NiPd14Te (space group Amm2, #38) | r2SCAN | net moment per formula unit: 3.86 μB
Ni4Co3V9B18N18Cl32 (space group P3m1) | r2SCAN (remark: the magnetic order is undecided) | magnetic moment: 10.00 μB per formula unit